Computed values

Task: estimate the r2SCAN+U result for Eu$_2$Co$_3$O$_8$ (C2/m).
Answer: effective hole mass along a direction tilted 23° from the normal to the a–b plane 34 mₑ

Task: estimate the r2SCAN+rVV10 result for K$_2$Sc$_2$TeS$_6$ (C2/m).
Answer: splitting of the top two valence bands 0.59 eV

Q: What does r²SCAN give for the (1 1 0) surface plane of Ca2TiReO6 (P21/c, no. 14)?
A: The surface formation energy is 1.47 J m⁻².

Q: What does HSE give for a v$_{\mathrm{O}}$ center in yttrium oxytelluride (I4/mmm) (remark: further charges may be stable)?
A: The charge-state transition level (+1/+2) referenced to the VBM is 0.53 eV, the charge-state transition level (+1/+2) under the CBM is 1.12 eV, the charge-state transition level (0/+1) referenced to the VBM is 1.38 eV and the charge-state transition level (0/+1) under the CBM is 0.28 eV.

Task: estimate the r2SCAN+rVV10 result for MnVTe$_3$ (P2$_1$/m) (remark: metallic, and in good metals electrons carry most of the heat).
Answer: K/G 1.90, longitudinal speed of sound 3.53 km/s, sound velocity v$_T$ (shear mode) 1.96 km/s, mean sound velocity v$_m$ 2.19 km/s, T$_D$ 222 K and minimum phonon thermal conductivity 0.48 W/(m·K)

Task: estimate the r²SCAN result for zirconium disulfide (Pbca).
Answer: calculated direct band gap 1.316 eV

Q: What does GGA-PBEsol give for Co$_2$Sn$_3$(0001) surface (P6$_3$/mmc) (12.6 Å thick film)?
A: The surface formation energy is 0.85 J m⁻².

Q: What does r²SCAN give for Sm$_3$OsO$_7$ (Cmcm)?
A: The ΔH$_f$ is -2.99 eV per atom.

Task: estimate the r²SCAN result for CaYMg$_2$Au$_4$ (R-3m).
Answer: L* value 89, CIELAB a* -1, yellowness (b*) 13 and metric chroma C*$_{ab}$ 13

Q: What does revPBE give for uranium diarsenide (P4/nmm)?
A: The ΔH$_f$ is -0.63 eV per atom.
In experiments on it, the formation enthalpy is -251 kJ/mol (298 K).

Q: What does r2SCAN+rVV10 give for BaAuS6 (P-1)?
A: The hull distance is 97 meV per atom, the E$_{coh}$ is 3.65 eV per atom, the ρ$_{calc}$ is 4.50 g cm⁻³ and the E$_{form}$ (SOC) is -0.589 eV per atom.

Task: estimate the r²SCAN result for LiPdH (P4/mmm).
Answer: wavelength of the dip in reflectivity 730 nm and reflectance at the dip 20 %